DFT results

[r2SCAN] VBO4 [No. 82]: frequency of the most intense Raman mode above 50 cm⁻¹ = 1066 1/cm, differential Raman cross-section per unit volume of the most intense peak above 50 cm⁻¹ = 582.9 10⁻⁹ per cm and steradian, total Raman efficiency S_tot for shifts above 50 cm⁻¹ without LO lines = 1153.0 10⁻⁹ per cm and steradian, area of the most intense Raman band as a percentage of the total spectral area = 51 %, highest zone-centre vibrational wavenumber excluding the longitudinal-optical (LO) shift = 1066 1/cm